Sr3Pt2Zn3 [Cmcm]
functional: r²SCAN
states at the Fermi level per eV per atom of its element (Sr 4d): 0.64
states at the Fermi level per eV per atom of its element (Pt 5d): 0.17
states at the Fermi level per eV per atom of its element (Zn 3d): 0.007